First-principles data

According to r2SCAN, the Ag-In compound Ag₂In [Fd3̄m, #227] has a lowest zone-center optical phonon frequency (negative if imaginary) of -47.05 1/cm.

According to r2SCAN, RhPd₃Ge₂ (rhodium palladium germanide) [Pmc2₁, #26] has a bare Drude plasma energy of 3.09 eV, a minimum unscreened plasma energy over polarizations of 2.08 eV, a lowest volume plasmon energy Ep of 17.68 eV, a plasmonic figure of merit −ε′/ε″ at 633 nm of 0.01, an absorptance averaged over the solar spectrum in the opaque limit of 44 % and a luminous transmittance T_lum for a 10 nm thin film of 24 %.

At the PBEsol level, AuSb₃O₆ [P2/m, #10] (at a pressure of 5 GPa) shows an atomic volume of 13.9 Å³/atom.

According to r2SCAN+U, MgFeCrO4 [Imma] has a Mg RMS displacement per axis at 298 K of 0.070 Å, a Fe RMS displacement per axis at 298 K of 0.066 Å, a Cr RMS displacement per axis at 298 K of 0.058 Å and an O RMS displacement per axis at 298 K of 0.069 Å.

At the r2SCAN with HSE06 band edges level, iron incorporated on the zinc sublattice in AlZnPSe [R3m, #160] (remark: further charges may be stable) shows a zero-phonon energy for electron capture at a centre of charge +1 of 2.17 eV, a Franck–Condon relaxation energy on electron trapping by the +1 charge state of 0.17 eV, an average phonon energy ⟨ħω⟩ for electron trapping at a defect of charge +1 of 36 meV, a Huang–Rhys factor S (lower bound, electron capture, q = +1) of 4.9, a classical nonradiative multiphonon (NMP) barrier for electron capture in charge state +1 of 5.71 eV and a PL band maximum ħω_max for radiative capture of a CBM electron in charge state +1 of 2.00 eV.

At the r2SCAN level, SrPtNpO₆ (strontium platinum neptunium oxide) [P3̄1c, #163] shows an energy above the convex hull of 53 meV atom⁻¹, a cohesive energy Ec of 5.55 eV per atom, a ρ of 7.55 g/cm³ and a formation energy with SOC of -2.381 eV per atom.

According to r2SCAN+rVV10 with HSE06 band edges, C(0001) [P6₃/mmc] on a LiC(101) [Immm] substrate (remark: this method failed a lab check: a barrier's change between two metals on one substrate) has an electron Schottky barrier of 2.74 eV and a hole Schottky barrier of 1.91 eV.

At the r2SCAN level, RbSc₃F₁₀ (rubidium scandium fluoride) [Pmma, #51] shows an energy above the convex hull of 2 meV atom⁻¹, a cohesive energy Ec of 5.66 eV per atom and a ρ of 3.43 g/cm³.